Calculated properties

r²SCAN predicts that a (210)-oriented Zn4BeS5 surface in I-4 has a molecular H2 adsorption energy (DFT, r2SCAN) of -0.07 eV.